Pt5RhSc4 (C2/m) | r²SCAN | cell volume V (20 atoms): 333.4 Å³
InAl2As2Sb (P3m1) | PBEsol+D3(BJ) | unit cell volume (6 atoms): 154.7 Å³
α′-gallium(III) sulfide (Cc) | HSE | unit-cell volume (Z = 4): 446.4 Å³
MgCd2HgSe4 (I-42m) | HSE | cell volume: 454.8 Å³ | number of atoms in the cell: 16
Nb2CN (Imm2) | MACE-MPA-0 (machine-learned potential) | unit cell volume: 90.76 Å³ | number of formula units Z: 2
AlCu2Ni2Ti3 (Pmm2) | GGA-PBEsol | cell volume V (8 atoms): 106.2 Å³
AlInCu2O4 (P-3m1) | revPBE | unit cell volume: 99.95 Å³ | number of formula units Z: 1
Zn4YAg (P6/mmm) | MACE-MPA-0 (machine-learned potential) | cell volume V (6 atoms): 108.2 Å³
potassium chromium trifluoride (KCrF3) (I4/mcm) | r2SCAN+rVV10 | conventional cell volume (20 atoms): 286.6 Å³
GaPtZr (P63/mmc) | SOGGA | unit cell volume: 99.74 Å³ | number of atoms in the cell: 6
Ge3Si (R3m) | revTPSS | unit cell volume (hexagonal axes): 268.1 Å³ | number of formula units Z: 3
Nb5Rb3O14 (P31m) | r²SCAN | volume of the unit cell: 332.0 Å³ | number of atoms in the cell: 22
Sc2RbCsO4 (P-6m2) | AM05 | unit cell volume: 121.8 Å³ | number of formula units Z: 1
BaAgAl2 (R-3m) | LDA+SOC | volume of the unit cell (hexagonal axes): 300.1 Å³ | number of atoms in the cell: 12
Cd3MgTe4 (Pm-3m) | rSCAN | unit cell volume: 223.0 Å³ | number of formula units Z: 1
ordered SnSe0.5S0.5 (Cm) | r²SCAN | conventional cell volume: 519.7 Å³ | number of atoms in the cell: 16 | volume per atom: 32.48 Å³